Computed values

r2SCAN predicts that SrCa₂MgNi in P4/mmm has a hyperbolic bandwidth of 0.00 eV and a ⟨ε2^inter⟩ (800–2500 nm) of 26. r2SCAN predicts that NbH in Cccm has a hyperbolic bandwidth of 0.00 eV and a ⟨ε2^inter⟩ (800–2500 nm) of 29. r2SCAN predicts that PdAg3Zn4 in Pmna has a hyperbolic bandwidth of 0.00 eV and a ⟨ε2^inter⟩ (800–2500 nm) of 43. r2SCAN predicts that YIrAsO in P4/nmm has a hyperbolic bandwidth of 0.58 eV and a ⟨ε2^inter⟩ (800–2500 nm) of 3.6. r2SCAN predicts that Y₃Cu₂Au₄ in C2/m has a hyperbolic bandwidth of 0.00 eV and a ⟨ε2^inter⟩ (800–2500 nm) of 37. r2SCAN predicts that La₃Au₂Al₇ in R3̄m has a hyperbolic bandwidth of 0.00 eV and a ⟨ε2^inter⟩ (800–2500 nm) of 41. r2SCAN predicts that Mg₅Pt₂Ga₅ in C2/m has a hyperbolic bandwidth of 0.00 eV and a ⟨ε2^inter⟩ (800–2500 nm) of 51. r2SCAN gives SrCa₃Zn₈ in P3m1 a hyperbolic bandwidth of 0.00 eV and a ⟨ε2^inter⟩ (800–2500 nm) of 40. r2SCAN predicts that Ta₆Nb₅W in Immm has a hyperbolic bandwidth of 0.00 eV and a ⟨ε2^inter⟩ (800–2500 nm) of 13. r2SCAN predicts that Zr5SiBi3 in P63/mcm has a hyperbolic bandwidth of 0.00 eV and a ⟨ε2^inter⟩ (800–2500 nm) of 44. r2SCAN gives La₂Pd₄GaSi₃ in P4̄m2 a hyperbolic bandwidth of 0.00 eV and a ⟨ε2^inter⟩ (800–2500 nm) of 35. r2SCAN predicts that Ba₂Mg₅In₅ in Pmmm has a hyperbolic bandwidth of 0.00 eV and a ⟨ε2^inter⟩ (800–2500 nm) of 41. r2SCAN gives Mg₂AgGa₉ in P4/mmm a hyperbolic bandwidth of 0.00 eV and a ⟨ε2^inter⟩ (800–2500 nm) of 104. r2SCAN predicts that BaCaGa₂Al₂ in P3̄m1 has a hyperbolic bandwidth of 0.00 eV and a ⟨ε2^inter⟩ (800–2500 nm) of 22. r2SCAN predicts that TaNi₄B₂ in Cmmm has a hyperbolic bandwidth of 0.00 eV and a ⟨ε2^inter⟩ (800–2500 nm) of 48. r2SCAN gives CaLa₃O₄Se₃ in Amm2 a hyperbolic bandwidth of 1.01 eV and a ⟨ε2^inter⟩ (800–2500 nm) of 5.9. r2SCAN predicts that Sc3Pd4Al4 in Immm has a hyperbolic bandwidth of 0.00 eV and a ⟨ε2^inter⟩ (800–2500 nm) of 41. r2SCAN gives SrAuGa₄ in Cmcm a hyperbolic bandwidth of 0.00 eV and a ⟨ε2^inter⟩ (800–2500 nm) of 61. r2SCAN gives Pd₁₅Sn₄Sb in P4/mmm a hyperbolic bandwidth of 0.00 eV and a ⟨ε2^inter⟩ (800–2500 nm) of 47. r2SCAN predicts that DyNiGa₄ in Cmcm has a hyperbolic bandwidth of 0.00 eV and a ⟨ε2^inter⟩ (800–2500 nm) of 44. r2SCAN predicts that Ca₅MgNi₄ in C2/m has a hyperbolic bandwidth of 0.00 eV and a ⟨ε2^inter⟩ (800–2500 nm) of 27. r2SCAN predicts that YAuAl in P6̄2m has a hyperbolic bandwidth of 0.00 eV and a ⟨ε2^inter⟩ (800–2500 nm) of 27. r2SCAN predicts that VWMo in Amm2 has a hyperbolic bandwidth of 0.00 eV and a ⟨ε2^inter⟩ (800–2500 nm) of 44. r2SCAN gives La₂Pt₃Ga in Fmmm a hyperbolic bandwidth of 0.00 eV and a ⟨ε2^inter⟩ (800–2500 nm) of 40.